Computed values

| compound | symmetry | system | functional | remark | result |
|---|---|---|---|---|---|
| Sr8V6O19 | C2 | - | r2SCAN+U | - | average frequency weighted by the Sr partial VDOS 135 cm^-1; average frequency weighted by the V partial VDOS 323 cm^-1; average frequency weighted by the O partial VDOS 389 cm^-1 |
| Be6S5O | P31m | +1.6% biaxial strain in the (0001) plane | PBEsol+D3(BJ) | - | ΔE vs. the undeformed cell 5.231 meV per atom; average in-plane normal stress (+ tensile, − compressive) 4.102 GPa |
| BaPtAuIn | No. 160 | - | DFT-r2SCAN | - | ε″ (interband, 3 eV) 6.9; ε″ (interband, 5 eV) 5.2 |
| SrZnAl₃ | No. 107 | - | DFT-r2SCAN | - | bulk elastic modulus 62 GPa |
| SrCo₂As₂ | No. 139 | - | DFT-PBEsol | without LO-TO splitting | highest optical phonon frequency at Γ 287 cm^-1 |
| KBiP2Se6 | P21 | - | r2SCAN+rVV10 | - | electron effective mass along b 1.9 m_e; electron m* at 3° relative to [101̄] 2.1 m_e; electron m* at 19° relative to [101] 3.1 m_e |
| Ba₁₇SrCr₁₂S₃₆ | No. 5 | (111̄) surface plane | DFT-r2SCAN | may be polar | surface formation energy 0.69 J/m^2 |
| SrYCoO₄ | No. 1 | - | r2SCAN+U | - | energy above the ground-state hull 54 meV per atom; ρ 5.99 g cm⁻³ |
| Ba₂LaCu₃O₆ | No. 123 | - | r2SCAN+U | - | energy above the ground-state hull 0.0 meV per atom; ρ 6.34 g cm⁻³ |
| BaPb₂GeCl₈ | No. 10 | - | r2SCAN+rVV10 | - | hole eff. mass (2° from bc-plane normal) 1.8 m_e; hole effective mass along the b axis 7.9 m_e; effective mass of holes at 2° to the c-axis 8.6 m_e |
| Ca₂VN₃ | No. 15 | at 300 K | DFT-r2SCAN | - | phonon thermal conductivity 3.3 W m⁻¹ K⁻¹; k_L (no isotope scattering) 3.3 W m⁻¹ K⁻¹; phonon thermal conductivity κ_ph in grains of size 100 nm 2.7 W m⁻¹ K⁻¹; lattice thermal diffusivity 1.5 mm²/s; constant-volume heat capacity 2.25 MJ/(m³ K); heat-capacity-weighted anharmonic linewidth-to-frequency ratio in percent 2.3 |
| AlN(112̄0) covered by CuPd(110) | - | - | r2SCAN+rVV10 with HSE06 band edges | - | n-type barrier height 3.31 eV |
| SrTe(100) covered by YNiBi(100) | - | - | r2SCAN+rVV10 with HSE06 band edges | - | valence band offset (film relative to the substrate) 1.98 eV; conduction band offset (film relative to the substrate) 0.00 eV |
| CsFe₂PdCl₈ | No. 12 | - | DFT-HSE06 | - | theoretical minimum direct band gap 1.68 eV |
| beta-La₂WO₆ | - | N dopant on an O site (NO), site 4a at 0.0 0.29 0.82, in the growth that favours it most | r2SCAN with HSE06 band edges | - | formation energy at the VBM for charge state +3 -3.14 eV; formation energy at the VBM for charge state +2 -1.51 eV; formation energy at the VBM for charge state 0 2.60 eV; formation energy at the VBM for charge state -1 4.01 eV |
| Zr2ZnSb | P21/m | - | DFT-r2SCAN | - | 4d-projected local density of states at the Fermi level per eV per zirconium atom 0.87; 3d-projected local density of states at the Fermi level per eV per zinc atom 0.022; 5s-projected local density of states at the Fermi level per eV per antimony atom 0.006; 5p-projected local density of states at the Fermi level per eV per antimony atom 0.053 |
| K₅Y₂Si₄O₁₃F | No. 11 | S dopant on a F site (SF) | r2SCAN with HSE06 band edges | - | no. of unpaired electrons for defect charge +1 2; no. of unpaired electrons for defect charge 0 1; no. of unpaired electrons for defect charge -1 0.00 |
| SrCa3Mn2O8 | P4mm | - | r2SCAN+U | - | electron effective mass m* 0.43 m_e |
| Na3CdOF3 | P4/mmm | - | DFT-r2SCAN | - | ρ 4.28 g cm⁻³; formation energy ΔE_cp relative to the most competing phases 39 meV per atom; crystal binding energy relative to isolated atoms 3.71 eV per atom |
| HfSi₂O₆ | No. 15 | - | DFT-r2SCAN | - | pressure coefficient dω/dp of the highest optical phonon 6.4 cm-1/GPa; mode gamma of the highest-energy phonon 0.60; lowest mode Grüneisen constant from 50 cm-1 upwards -2.6; elastic bulk modulus 105 GPa |
| Pt2P | P4/mmm | - | SCAN | - | density of states within about 0.4 eV of the Fermi energy 0.336 states/eV per atom |
| rhombohedral potassium iodate | No. 160 | - | DFT-r2SCAN | - | electron occupation of the 3p subshell per potassium atom 6.0; centre of gravity of the occupied K 3p states with respect to the top of the valence band -12.16 eV; electron occupation of the 5p subshell per iodine atom 2.2; centre of gravity of the occupied I 5p states with respect to the top of the valence band -5.27 eV; electron occupation of the 2p subshell per oxygen atom 5.0; centre of gravity of the occupied O 2p states with respect to the top of the valence band -2.50 eV |
| AlSb(110) covered by c-BN(110) | - | - | r2SCAN+rVV10 with HSE06 band edges | - | valence band offset (film relative to the substrate) -2.53 eV; conduction band offset (film relative to the substrate) 1.71 eV |
| Ru2ZrN | Cmmm | - | HISS | - | theoretical bandgap energy 0.00 eV |